| compound | space group | case | method | remark | result |
|---|---|---|---|---|---|
| Ag2BiSbSe4 | #74 | N dopant on a Se site, Wyckoff position 8h (0, 0.0, 0.25) | DD-RSH-CAM | - | (1-/0) thermodynamic transition level above the valence band edge 0.00 eV; (1-/0) thermodynamic transition level below the conduction band edge 0.62 eV |
| Ni6MnBi | #225 | superlattice with a 1 + 1 repeat | optPBE-vdW | doubtful: it includes the strain energy of another functional's geometry | ΔE_f 0.11 eV atom⁻¹ |
| SrRh2P4 | I4/mmm | - | r2SCAN meta-GGA | - | mean Sr Bader volume 18.8 Å3; mean Rh Bader volume 19.3 Å3; mean P Bader volume 17.8 Å3 |
| Th2NBiO | #156 | - | GGA-PBEsol | - | elastic constant C33 177.6 GPa; elastic constant C44 74.79 GPa; Poisson's ratio ν_H in the Hill approximation 0.300; v_L (polycrystal) 4.141 km s⁻¹; speed of sound (shear waves, polycrystal) 2.213 km s⁻¹; Debye temperature from elastic wave velocities 264.8 K |
| CaHAt2 | #2 | - | HSE06 hybrid DFT | - | theoretical E_g^dir 4.41 eV; theoretical band gap with SOC 3.42 eV; theoretical minimum direct band gap with spin-orbit coupling 3.42 eV |
| Mn4Pt15Zn | #123 | - | r2SCAN meta-GGA | - | V_zz(Zn) 0.14 ×10²¹ V/m²; asymmetry parameter of the electric field gradient at Zn 0.00; absolute value of eQV_zz/h at the zinc nucleus 0.417 MHz; highest zero-field quadrupole resonance frequency of the Zn nuclei 0.125 MHz |
| LaNiGe2 | #63 | - | r2SCAN meta-GGA | - | C_abs/V of a small sphere in water (400–700 nm) 16 μm²/μm³; C_abs/V of a small sphere in water (700–1350 nm) 7.0 μm²/μm³ |
| ZnAlPSe | #160 | O dopant on a P site | HSE06 hybrid DFT | - | (1-/1+) thermodynamic transition level above the valence band edge 1.82 eV; (1-/1+) thermodynamic transition level below the conduction band edge 1.09 eV |
| XA-type Fe2CoSi | - | - | r2SCAN meta-GGA | - | on-site magnetic moment m_Co 1.20 μ_B; on-site magnetic moment m_Si -0.06 μ_B |
| orthorhombic GeS (100) on top of monoclinic Al2O3 (100) | - | - | r2SCAN+rVV10 with HSE06 band edges | - | valence band offset (GeS relative to Al2O3) 2.64 eV; conduction band offset (GeS relative to Al2O3) -2.31 eV |
| a-Fe79B11Si10 | - | - | r2SCAN meta-GGA | a learned potential made the glass | constant-volume specific heat (harmonic approximation, 100 K) 0.236 J/(g K); constant-volume specific heat (harmonic approximation, 150 K) 0.337 J/(g K); constant-volume specific heat (harmonic approximation, 200 K) 0.396 J/(g K); constant-volume specific heat (harmonic approximation, 250 K) 0.431 J/(g K); constant-volume specific heat (harmonic approximation, 300 K) 0.454 J/(g K); constant-volume specific heat (harmonic approximation, 400 K) 0.479 J/(g K) |
| Bi3Mn4O12(NO3) | P312 | - | r2SCAN+U+rVV10 | - | electron effective mass 6.90 mₑ |
| a-Te40Sb39Si21 | - | - | r2SCAN with HSE06's shift | a learned potential made the glass | refractive index n at λ = 1550 nm 4.514 |
| BaCaAlF7 | P2/c | at 300 K | r2SCAN meta-GGA | - | phononic part of the thermal conductivity for heat flow along the crystallographic a axis 1.6 W/m-K; lattice thermal conductivity κ_l in the b direction 1.5 W/m-K; lattice thermal conductivity along [001] 1.4 W/m-K |
| Na2Sb2(C2O4)F6 | #15 | n-type conduction | HSE06 + spin-orbit coupling | The electrons are so heavy that they may hop rather than move in bands, which the calculation assumes | thermoelectric power (TEP) at 900 K with doping of 1e+18 per cubic centimetre -784 μV K⁻¹; thermoelectric power (TEP) at 900 K with doping of 1e+19 per cubic centimetre -585 μV K⁻¹; thermoelectric power (TEP) at 900 K with doping of 1e+20 per cubic centimetre -386 μV K⁻¹; thermoelectric power (TEP) at 900 K with doping of 1e+21 per cubic centimetre -183 μV K⁻¹ |
| ZnMnSn2O6 | #146 | - | r2SCAN+U | - | phonon mean free path at 50% cumulative lattice thermal conductivity at 300 K (BTE, r2SCAN+U) 45.2 nm; four-phonon contribution to the total scattering rate of heat-carrying phonons at 300 K (BTE, r2SCAN+U) 11.1 % |
| Sr4ScMoO8 | P2/m | - | HSE06 hybrid DFT | - | maximum absolute local magnetic moment on Mo (atomic-sphere integration) 0.50 μ_B |
| PtCuAgAu | #99 | - | r2SCAN meta-GGA | - | G 45.1 GPa; Young's modulus of elasticity 124 GPa; Poisson ratio (ν) 0.37; mass density 15.2 g/cm³; B 162 GPa; universal anisotropy index A^U 0.86 |
| La3InS6 | #36 | - | r2SCAN+rVV10 and r2SCAN | - | elastic stiffness constant C11 107 GPa; elastic stiffness constant C12 38.7 GPa; elastic stiffness constant C13 43.7 GPa; elastic stiffness constant C22 93.2 GPa; elastic stiffness constant C23 39.0 GPa; elastic stiffness constant C33 116 GPa |
| CsCdZnCl5 | #15 | - | r2SCAN+rVV10 shifted to the HSE06 gap | - | n(0) 1.73; electronic dielectric constant 2.99; n at 589 nm 1.76; long-wavelength birefringence 0.026; Δn(589 nm) 0.029; Abbe value 37 |
| ordered MgSe0.5S0.5 | #115 | - | r2SCAN meta-GGA | - | electron effective mass in the ab plane 0.29 mₑ; m_e* along c 0.27 mₑ |
| Cu2ThSb2 | #164 | in the unit cell of Na2ThSb2 | HSE06 hybrid DFT | - | theoretical direct gap E_g,dir 0.989 eV |
| ordered In0.5Al0.5Sb | #186 | - | MS0 | - | theoretical band gap E_g 0.00 eV |
| hexagonal Cr2AlC (0001)/rhombohedral AgInO2 (11-20) interface, fit 2 | - | - | r2SCAN+rVV10 | this method failed a lab check: work of separation | W_sep 3.06 J m⁻² |
| ZnMn2S4 | #141 | - | HSE06 hybrid DFT | - | mass density 3.87 g/cm³; decomposition energy ΔE_d (compound minus competing phases) 160 meV/atom |
| Y4Ni3Al(011) | #25 | Y termination above Al | r2SCAN meta-GGA | - | work function 3.59 eV |
| V2CrMo | #123 | - | GGA-PBEsol | - | cell volume per atom 13.0 Å³/atom |
| Cu7Ag | Cmmm | - | r2SCAN meta-GGA | - | color coordinate L* 86 |
| BiSc3O6 | R-3 | - | r2SCAN+rVV10 | - | mass density 5.48 g/cm³; decomposition energy ΔE_d (compound minus competing phases) 76 meV/atom; atomisation energy per atom 6.42 eV atom⁻¹ |
| SrCuMgF6 | #163 | - | HSE06 hybrid DFT | - | theoretical band gap E_g 4.43 eV |
| Rb3TbY2Te6 | C2/m | - | r2SCAN+rVV10 | - | electron DOS effective mass 1.4 mₑ; N_c at 300 K 4e+19 cm^-3; splitting between the lowest and second-lowest conduction bands 0.22 eV; effective mass (holes) 0.54 mₑ; hole DOS effective mass 1.1 mₑ; N_v at 300 K 2.8e+19 cm^-3 |
| Ti3Fe4Al | #123 | - | r2SCAN meta-GGA | - | unscreened Drude plasma energy 3.81 eV; smallest eigenvalue of the unscreened plasma frequency tensor 2.89 eV; lowest plasmon energy ħω_pl 17.08 eV; solar absorptance of an opaque sample 46 %; luminous transmittance T_lum for a 10 nm thin film 13 %; bandwidth of hyperbolic dispersion 0.00 eV |